Calculated properties

## hexagonal MgSc2N in P63/mmc
PET-OMat-S (machine-learned potential) results
c44: 18.01 GPa
Poisson's ratio (Hill): 0.291
polycrystalline P-wave velocity: 6.399 km s⁻¹
transverse acoustic velocity vT in polycrystalline form: 3.471 km s⁻¹
Debye temperature (elastic): 440.8 K

## rhombohedral CsNaInBi in R3m
PET-OMat-S (machine-learned potential) results
c44: 5.34 GPa
Poisson's ratio (Hill): 0.303
polycrystalline P-wave velocity: 1.946 km s⁻¹
transverse acoustic velocity vT in polycrystalline form: 1.034 km s⁻¹
Debye temperature (elastic): 97.49 K

## tetragonal ordered AlAs0.8Sb0.2 in I-4
PET-OMat-S (machine-learned potential) results
c44: 48.13 GPa
Poisson's ratio (Hill): 0.253
estimated Vickers hardness (empirical correlation): 5.628 GPa
polycrystalline P-wave velocity: 5.496 km s⁻¹
transverse acoustic velocity vT in polycrystalline form: 3.161 km s⁻¹
Debye temperature (elastic): 358.6 K

## rhombohedral RbLi2AsCl6 in R-3
SevenNet-l3i5 (machine-learned potential) results
c44: 4.15 GPa
Poisson's ratio (Hill): 0.305
polycrystalline P-wave velocity: 3.199 km s⁻¹
transverse acoustic velocity vT in polycrystalline form: 1.694 km s⁻¹
Debye temperature (elastic): 184.4 K

## cubic TiAuIn in F-43m
GGA-PBEsol results
c44: 56.89 GPa
Poisson's ratio (Hill): 0.328
polycrystalline P-wave velocity: 4.300 km s⁻¹
transverse acoustic velocity vT in polycrystalline form: 2.174 km s⁻¹
Debye temperature (elastic): 265.9 K

## Ti4RuPd in P4/mmm
PET-OMat-S (machine-learned potential) results
c44: 73.35 GPa
Poisson's ratio (Hill): 0.307
polycrystalline P-wave velocity: 5.744 km s⁻¹
transverse acoustic velocity vT in polycrystalline form: 3.031 km s⁻¹
Debye temperature (elastic): 403.1 K

## tetragonal MgCd2WN4 in I-42m
PET-MAD-S 1.6 (machine-learned potential) results
c44: 59.00 GPa
Poisson's ratio (Hill): 0.325
polycrystalline P-wave velocity: 5.124 km s⁻¹
transverse acoustic velocity vT in polycrystalline form: 2.608 km s⁻¹
Debye temperature (elastic): 356.8 K

## trigonal BaOsAsO6 in P312
MACE-MPA-0 (machine-learned potential) results
remark: not the ground state
c44: 30.77 GPa
Poisson's ratio (Hill): 0.311
polycrystalline P-wave velocity: 4.707 km s⁻¹
transverse acoustic velocity vT in polycrystalline form: 2.465 km s⁻¹
Debye temperature (elastic): 332.1 K

## tetragonal HfPdZn2 in P4/mmm
SevenNet-0 (machine-learned potential) results
c44: 43.74 GPa
Poisson's ratio (Hill): 0.367
polycrystalline P-wave velocity: 4.367 km s⁻¹
transverse acoustic velocity vT in polycrystalline form: 1.999 km s⁻¹
Debye temperature (elastic): 263.9 K

## hexagonal Zr3O2S in P63/mmc
MACE-MPA-0 (machine-learned potential) results
c44: 71.09 GPa
Poisson's ratio (Hill): 0.365
polycrystalline P-wave velocity: 6.674 km s⁻¹
transverse acoustic velocity vT in polycrystalline form: 3.076 km s⁻¹
Debye temperature (elastic): 421.2 K

## tetragonal W3Ru4Ti in I4/mmm
PET-OMat-S (machine-learned potential) results
c44: 95.75 GPa
Poisson's ratio (Hill): 0.361
polycrystalline P-wave velocity: 5.184 km s⁻¹
transverse acoustic velocity vT in polycrystalline form: 2.414 km s⁻¹
Debye temperature (elastic): 328.1 K

## tetragonal In2AlP2As in I-4m2
GFN1-xTB (tight binding) results
c44: 26.17 GPa
Poisson's ratio (Hill): 0.349
estimated Vickers hardness (empirical correlation): 3.324 GPa
polycrystalline P-wave velocity: 4.650 km s⁻¹
transverse acoustic velocity vT in polycrystalline form: 2.238 km s⁻¹
Debye temperature (elastic): 256.9 K

## Rb6OTe2 in Fm-3m
GGA-PBEsol results
c44: 8.44 GPa
Poisson's ratio (Hill): 0.226
polycrystalline P-wave velocity: 2.491 km s⁻¹
transverse acoustic velocity vT in polycrystalline form: 1.482 km s⁻¹
Debye temperature (elastic): 147.2 K

## rhombohedral In3GaAsBi3 in R3m
DFT-LDA results
c44: 17.59 GPa
Poisson's ratio (Hill): 0.320
polycrystalline P-wave velocity: 3.123 km s⁻¹
transverse acoustic velocity vT in polycrystalline form: 1.608 km s⁻¹
Debye temperature (elastic): 167.6 K